We ran SOGGA on Nb₂W₃Ta (Cmm2) and found that its volume of the conventional unit cell is 197.2 Å³, its number of atoms in the cell is 12 and its volume per atom is 16.43 Å³.
We ran r2SCAN on YPdP (P63/mmc) and found that its volume of the conventional unit cell is 112.7 Å³, its number of formula units Z is 2 and its volume per atom is 18.79 Å³.
When NiPd3Cu4 (Im-3m) is calculated with r2SCAN, the volume of the conventional unit cell is 204.0 Å³ and the number of atoms in the cell is 16.
We ran PBEsol on Os₂Ba₆N₆O (R-3) and found that its volume of the conventional unit cell (hexagonal axes) is 936.4 Å³, its number of formula units Z is 3 and its volume per atom is 20.81 Å³.
When Ni₂LuB₂C (I4/mmm) is calculated with r2SCAN, the volume of the conventional unit cell (12 atoms) is 124.8 Å³.
When Ni₉ZrMg₂ (R-3m) is calculated with r2SCAN, the volume of the conventional unit cell (hexagonal axes, Z = 3) is 453.6 Å³.
We ran PBEsol on USbS (I4/mmm) and found that its volume of the conventional unit cell (Z = 4) is 264.2 Å³.
When ε-FeSi (P2₁3) is calculated with r2SCAN, the volume of the conventional unit cell is 87.04 Å³ and the number of atoms in the cell is 8.
When YCdPb (P-62m) is calculated with r2SCAN, the volume of the conventional unit cell is 239.8 Å³ and the number of atoms in the cell is 9.
We ran r2SCAN on Al₂Ag₅ (Immm) and found that its volume of the conventional unit cell is 233.5 Å³ and its number of formula units Z is 2.
When SnCs₂F₃Br (I4mm) is calculated with LDA, the volume of the conventional unit cell (Z = 2) is 389.0 Å³.
We ran PBEsol on SnNiPd₂ (P4/mmm) and found that its volume of the conventional unit cell is 58.74 Å³, its number of formula units Z is 1 and its volume per atom is 14.68 Å³.
When Zn₃Pd₄Si (P4/mmm) is calculated with PBEsol, the volume of the conventional unit cell (Z = 1) is 109.2 Å³ and the volume per atom is 13.65 Å³.
When Ir2Si2O7 (C2/m) is calculated with r2SCAN, the volume of the conventional unit cell is 243.5 Å³ and the number of formula units Z is 2.
When half-Heusler SnPtHf is calculated with B3LYP, the volume of the conventional unit cell (12 atoms) is 263.9 Å³.
When CH3Br (Cmc21) is calculated with LDA, the volume of the conventional unit cell (Z = 4) is 224.0 Å³ and the volume per atom is 11.20 Å³.
We ran r2SCAN on pyrochlore Sc₂Si₂O₇ and found that its volume of the conventional unit cell (88 atoms) is 800.8 Å³ and its volume per atom is 9.100 Å³.
We ran r2SCAN on ZrMn6GaSn5 (P-6m2) and found that its volume of the conventional unit cell is 235.9 Å³, its number of atoms in the cell is 13 and its volume per atom is 18.15 Å³.
When FeBaP (P4/nmm) is calculated with PBEsol, the volume of the conventional unit cell is 142.2 Å³ and the number of formula units Z is 2.
When Mo₆CoTa₂ (C2/m) is calculated with HSE12s, the volume of the conventional unit cell (Z = 2) is 281.8 Å³.
When HfAl₂PbO₆ (P4/mmm) is calculated with PBEsol, the volume of the conventional unit cell is 101.1 Å³ and the number of formula units Z is 1.
When Cs2CoCl6 (Fm-3m) is calculated with HSE06, the volume of the conventional unit cell (Z = 4) is 1127 Å³.
We ran SevenNet-0+D3(BJ) (machine-learned potential) on wolframite-type TaScO₄ and found that its volume of the conventional unit cell (12 atoms) is 141.3 Å³.
We ran r2SCAN on YPO₄ (P6₄22) and found that its volume of the conventional unit cell (Z = 3) is 255.4 Å³.